First-principles data

r2SCAN+rVV10 gives Mo(110) on HfSiO4(101) (zircon structure) an interfacial distance of 2.11 Å.
r2SCAN+rVV10 predicts that GaN (10−10) (wurtzite type) with an Ag (111) overlayer has an interfacial distance of 2.31 Å.
r2SCAN+rVV10 predicts that LiTaO3 (10−10) (lithium niobate type) with a Cu (111) overlayer has an interfacial distance of 1.93 Å.
r2SCAN+rVV10 gives Li2CO3 (001) (zabuyelite type) with a Cd (0001) overlayer an interfacial distance of 2.99 Å.
r2SCAN+rVV10 predicts that Ca(111) on AlN(10−10) (wurtzite structure) has an interfacial distance of 2.02 Å.
r2SCAN+rVV10 predicts that MgF2 (101) (rutile type) with an Al (111) overlayer has an interfacial distance of 2.24 Å.
r2SCAN+rVV10 gives Ti-terminated PbTiO3 (100) (tetragonal perovskite type) with an Ag (111) overlayer an interfacial distance of 2.45 Å.
r2SCAN+rVV10 gives Li-terminated LiAlO2 (101) (γ-LiAlO2 type) with a CuPd (110) overlayer an interfacial distance of 1.74 Å.
r2SCAN+rVV10 gives Ti-terminated Ti2AlC (0001) (211 MAX type) with a Ni (111) overlayer an interfacial distance of 2.11 Å.
r2SCAN+rVV10 gives Ga2O3 (0001) (corundum structure) with an Ir (111) overlayer an interfacial distance of 2.18 Å.
r2SCAN+rVV10 gives NaCl (110) (rock salt type) with an Ir (111) overlayer an interfacial distance of 2.64 Å.
r2SCAN+rVV10 gives B-terminated W2B (001) (CuAl2 type) with a Ni (111) overlayer an interfacial distance of 1.43 Å.
r2SCAN+rVV10 predicts that IrSi (011) (MnP type) with a Pd (111) overlayer has an interfacial distance of 1.71 Å.
r2SCAN+rVV10 gives PbWO4 (101) (scheelite type) with an Au (111) overlayer an interfacial distance of 2.56 Å.